[DFT-HSE06] Mo2PaZnO8 (I-4): calculated least direct gap = 1.63 eV
[DFT-r2SCAN] Ga3Ti5 (I4/mcm) (remark: metallic, and in good metals electrons carry most of the heat): bulk over shear modulus = 1.66, longitudinal sound speed = 6.23 km/s, transverse sound speed = 3.60 km/s, mean sound speed = 4.00 km/s, Debye temperature = 470 K, minimum lattice thermal conductivity = 1.2 W/(m K)